{"formula": "Ca2ZnO3", "sg": "Cmc2_1, #36", "case": "native O interstitial", "xc": "r²SCAN with HSE06 band edges", "number of unpaired spins in charge state +1": 1, "number of unpaired spins in charge state 0": 0.00, "number of unpaired spins in charge state -1": 1, "number of unpaired spins in charge state -2": 0.00}
{"formula": "AgAl3As2Te2", "sg": "P-4m2, #115", "case": "substitutional Si impurity at the Al site, site 1d at 0 0 0.5", "xc": "r²SCAN+rVV10 with HSE06 band edges", "number of unpaired spins in charge state +1": 0.00, "number of unpaired spins in charge state 0": 1, "number of unpaired spins in charge state -1": 0.00}
{"formula": "BiMg2O2(PO4)", "sg": "Pnma", "case": "Sn on Bi's site", "xc": "r²SCAN with HSE06 band edges", "number of unpaired spins in charge state +1": 0.00, "number of unpaired spins in charge state 0": 1, "number of unpaired spins in charge state -1": 0.00}
{"formula": "Li5NbO5", "sg": "C2/m, #12", "case": "Li vacancy, site 2a at 0 0 0", "xc": "r²SCAN with HSE06 band edges", "number of unpaired spins in charge state +2": 1, "number of unpaired spins in charge state +1": 0.00, "number of unpaired spins in charge state 0": 1, "number of unpaired spins in charge state -1": 0.00}
{"formula": "RbZn2(HPO4)(PO4)", "sg": "P-1", "case": "Al on Zn's site, site 2i at 0.11 0.12 0.77", "xc": "r²SCAN with HSE06 band edges", "number of unpaired spins in charge state +1": 0.00, "number of unpaired spins in charge state 0": 1, "number of unpaired spins in charge state -1": 0.00}
{"formula": "weberite Ca2Sb2O7", "case": "antisite Ca on the Sb sublattice, site 4d at 0.25 0.25 0.75", "xc": "r²SCAN with HSE06 band edges", "remark": "further charges may be stable", "number of unpaired spins in charge state -1": 0.00, "number of unpaired spins in charge state -2": 1, "number of unpaired spins in charge state -3": 0.00}
{"formula": "cubic La2O3", "case": "substitutional C impurity at the O site", "xc": "r²SCAN with HSE06 band edges", "number of unpaired spins in charge state +4": 0.00, "number of unpaired spins in charge state +2": 0.00, "number of unpaired spins in charge state +1": 1, "number of unpaired spins in charge state 0": 0.00, "number of unpaired spins in charge state -1": 1, "number of unpaired spins in charge state -2": 0.00}
{"formula": "Hf2(CN2)N2", "sg": "P-3m1, #164", "case": "substitutional Nb impurity at the Hf site", "xc": "r²SCAN with HSE06 band edges", "number of unpaired spins in charge state +1": 0.00, "number of unpaired spins in charge state 0": 1, "number of unpaired spins in charge state -1": 2, "number of unpaired spins in charge state -3": 0.00}